VTiN2 (space group R-3m, #166) / DFT (PBEsol) / volume of the unit cell (hexagonal axes) 106.2 Å³ / number of atoms in the cell 12 / volume per atom 8.850 Å³
Po6Bi4As2Se3 (space group C2/m) / rev-vdW-DF2 / volume of the unit cell 976.5 Å³ / number of formula units Z 2
NaCl-type YS / DFT (PBE) / volume of the unit cell 168.8 Å³ / number of atoms in the cell 8
CdMg2Ge3O6 (space group Cm, #8) / MACE-MPA-0 (machine-learned potential) / volume of the unit cell 382.2 Å³ / number of atoms in the cell 24
RuSeS (space group P213, #198) / DFT (r2SCAN) / volume of the unit cell (Z = 4) 195.5 Å³ / volume per atom 16.29 Å³
SnCu2BeTe4 (space group I-4, #82) / PET-MAD-S 1.6 (machine-learned potential) / volume of the unit cell 434.4 Å³ / number of atoms in the cell 16 / volume per atom 27.15 Å³
CrIn8Si7O28 (space group Cm, #8) / B3LYP / volume of the unit cell (88 atoms) 1088 Å³
ThBi2O3F4 (space group P63/mmc, #194) / DFT (r2SCAN) / volume of the unit cell (Z = 2) 286.0 Å³ / volume per atom 14.30 Å³
Ta2NaRbO6 (space group R3m, #160) / DFT (r2SCAN) / volume of the unit cell (hexagonal axes) 382.8 Å³ / number of formula units Z 3
AlGaBN3 (space group Amm2, #38) / rVV10 / volume of the unit cell (24 atoms) 295.8 Å³
Ce3AsS3 (space group P213, #198) / DFT (r2SCAN) / volume of the unit cell (28 atoms) 673.4 Å³
Co4Fe7V (space group Immm, #71) / DFT (r2SCAN) / volume of the unit cell (Z = 2) 278.2 Å³ / volume per atom 11.59 Å³
HgZnS2 (space group P3m1) / DFT (r2SCAN) / volume of the unit cell (8 atoms) 181.1 Å³ / volume per atom 22.64 Å³
Heusler MnCo2Si (space group Fm-3m) / r²SCAN-L / volume of the unit cell (16 atoms) 175.7 Å³
PtSnS2Se2 (space group P3m1, #156) / r²SCAN+rVV10 / volume of the unit cell 270.3 Å³ / number of atoms in the cell 12 / volume per atom 22.53 Å³
Cd4PdSr (space group P-6m2, #187) / vdW-DF-cx / volume of the unit cell (Z = 1) 137.6 Å³